First-principles data

[r2SCAN] Heusler Fe₂VGa: rms displacement along one axis at 298 K (Fe) = 0.065 Å, rms displacement along one axis at 298 K (V) = 0.063 Å, rms displacement along one axis at 298 K (Ga) = 0.067 Å
[r2SCAN] orthorhombic NiPd₂Te₂ in Ibam: rms displacement along one axis at 298 K (Ni) = 0.095 Å, rms displacement along one axis at 298 K (Pd) = 0.111 Å, rms displacement along one axis at 298 K (Te) = 0.092 Å
[r2SCAN+U] trigonal AgNiIrF₆ in P3̄1c: rms displacement along one axis at 298 K (Ag) = 0.120 Å, rms displacement along one axis at 298 K (Ni) = 0.108 Å, rms displacement along one axis at 298 K (Ir) = 0.099 Å, rms displacement along one axis at 298 K (F) = 0.135 Å
[r2SCAN] tetragonal chalcocite (copper(I) sulfide): rms displacement along one axis at 298 K (Cu) = 0.116 Å, rms displacement along one axis at 298 K (S) = 0.095 Å
[r2SCAN] rhombohedral Cr2S3 in R-3: rms displacement along one axis at 298 K (Cr) = 0.073 Å, rms displacement along one axis at 298 K (S) = 0.076 Å
[r2SCAN] tetragonal CuScOS in P4/nmm: rms displacement along one axis at 298 K (Cu) = 0.146 Å, rms displacement along one axis at 298 K (Sc) = 0.086 Å, rms displacement along one axis at 298 K (O) = 0.083 Å, rms displacement along one axis at 298 K (S) = 0.105 Å
[r2SCAN] GaTaO4 in Cmmm: rms displacement along one axis at 298 K (Ga) = 0.065 Å, rms displacement along one axis at 298 K (Ta) = 0.068 Å, rms displacement along one axis at 298 K (O) = 0.070 Å
[r2SCAN+rVV10] cubic K₃BiTe₃ in P2₁3: rms displacement along one axis at 298 K (K) = 0.170 Å, rms displacement along one axis at 298 K (Bi) = 0.159 Å, rms displacement along one axis at 298 K (Te) = 0.159 Å
[r2SCAN+U] monoclinic SrFeTeO₆ in C2: rms displacement along one axis at 298 K (Sr) = 0.092 Å, rms displacement along one axis at 298 K (Fe) = 0.077 Å, rms displacement along one axis at 298 K (Te) = 0.072 Å, rms displacement along one axis at 298 K (O) = 0.094 Å
[r2SCAN+rVV10] monoclinic thallium tetrachloroaurate in C2/c: rms displacement along one axis at 298 K (Tl) = 0.193 Å, rms displacement along one axis at 298 K (Au) = 0.147 Å, rms displacement along one axis at 298 K (Cl) = 0.179 Å
[r2SCAN] orthorhombic Cu₃VTe₂S₂ in Cmm2: rms displacement along one axis at 298 K (Cu) = 0.114 Å, rms displacement along one axis at 298 K (V) = 0.083 Å, rms displacement along one axis at 298 K (Te) = 0.099 Å, rms displacement along one axis at 298 K (S) = 0.099 Å
[r2SCAN] Ba3Zr2TiO9 in P-3m1: rms displacement along one axis at 298 K (Ba) = 0.078 Å, rms displacement along one axis at 298 K (Zr) = 0.056 Å, rms displacement along one axis at 298 K (Ti) = 0.065 Å, rms displacement along one axis at 298 K (O) = 0.086 Å
[r2SCAN+rVV10] orthorhombic Ba₂CaBi₂ in Cmc2₁: rms displacement along one axis at 298 K (Ba) = 0.139 Å, rms displacement along one axis at 298 K (Ca) = 0.126 Å, rms displacement along one axis at 298 K (Bi) = 0.129 Å
[r2SCAN] trigonal SrMg₂S₃ in P3̄m1: rms displacement along one axis at 298 K (Sr) = 0.087 Å, rms displacement along one axis at 298 K (Mg) = 0.104 Å, rms displacement along one axis at 298 K (S) = 0.087 Å
[r2SCAN+rVV10] BaS2 in I4/mcm: rms displacement along one axis at 298 K (Ba) = 0.106 Å, rms displacement along one axis at 298 K (S) = 0.117 Å
[r2SCAN+rVV10] Ag2GeTe3 in Cmc21: rms displacement along one axis at 298 K (Ag) = 0.202 Å, rms displacement along one axis at 298 K (Ge) = 0.125 Å, rms displacement along one axis at 298 K (Te) = 0.151 Å